Sc3InO [Pm-3m]
functional: r2SCAN
magnetic moment per atom: 0.00 Bohr magnetons per atom